First-principles data

crystal & space group & functional & remark & result \\
\hline
Y4N2Se2S & C2/m & DFT-r2SCAN & - & total magnetic moment per formula unit 0.00 μB \\
TaNiSi & P-62m & DFT-PBE & - & total spin moment 0.00 μB/formula unit \\
NdGdO3 & Cmc21 & DFT-r2SCAN & 4f moments left out & net magnetic moment 0.00 μB per formula unit \\
Ca2Ga2S3Se2 & P-3m1 & HSE06+D3 & - & M_tot per f.u. 0.00 μ_B \\
Cl6Cu2K2Rb & C2/m & r2SCAN+rVV10 & - & net magnetic moment 1.00 μB per formula unit \\
Cr5Ir & P4/mmm & DFT-r2SCAN & doubtful & net moment per formula unit 2.58 μB \\
Cu2Se3Te & Cc & r2SCAN+rVV10 & - & total magnetic moment 0.00 μB per formula unit \\
B6MoNb2 & P6/mmm & DFT-r2SCAN & - & net moment 0.00 μB/formula unit \\
DyNaS2 & R-3m & DFT-r2SCAN & 4f moments left out & net magnetic moment 0.00 μB per formula unit \\
Al5Fe2Mn & I4/mmm & DFT-r2SCAN & the magnetic order is undecided & total magnetic moment per formula unit 7.01 μB \\
Au3CsPSb & R3m & DFT-HSE06 & - & magnetic moment 0.00 μB per formula unit \\
Li2AcV2O6 & I4/mmm & DFT-r2SCAN & - & net magnetic moment 0.00 μB/formula unit \\
Mg18O27TiZn8 & R-3m & DFT-r2SCAN & the magnetic order is undecided & total spin moment 1.87 μB/formula unit \\
Hg3IO2 & C2/m & r2SCAN+D4 & - & net moment 0.00 μB/formula unit \\
Cs3FeMo2(SO4)6 & P-3 & r2SCAN+U & the magnetic order is undecided & M_tot per f.u. 1.00 μ_B \\
Ti2Al & P63/mmc & DFT-PBEsol & - & total magnetic moment 0.00 μB per formula unit \\
CsH3Mg & R-3m & r2SCAN+rVV10 & - & magnetic moment 0.00 μB/formula unit \\
Bi4O11Rb2 & C2/m & DFT-r2SCAN & - & total magnetic moment 0.00 μB/formula unit \\
HoLu3 & Pm-3m & DFT-r2SCAN & 4f moments left out; the magnetic order is undecided & magnetic moment 0.00 μB per formula unit \\
CNRe4 & P-6m2 & DFT-r2SCAN & - & magnetic moment 0.00 μB/formula unit \\
Al20P15Si4 & Pmma & DFT-PBEsol & - & total magnetic moment 0.00 μB per formula unit \\
GeLa2Te4 & Cc & r2SCAN+rVV10 & - & total spin moment per formula unit 0.00 μB \\
C4Na3O12Th & R32 & DFT-r2SCAN & - & magnetic moment 1.0 μB/formula unit \\
B3MnRh6 & P6_3mc & DFT-r2SCAN & - & M_tot per f.u. 0.00 μ_B \\